Ga3Al19In2Sb24 [P31m, trigonal], middle one of the dopant pairs
functional: DFT-r2SCAN
pair interaction energy (negative = attractive): -0.031 eV

In7RuSb8 [Fmm2], close pair
functional: DFT-r2SCAN
remark: doubtful
pair interaction energy (negative = attractive): -0.401 eV

La6Pd9Au3Si2Sb10 [C222, orthorhombic], dopants on nearby sites
functional: DFT-HSE06
remark: doubtful: it includes the strain energy of another functional's geometry
pair interaction energy (negative = attractive): -0.351 eV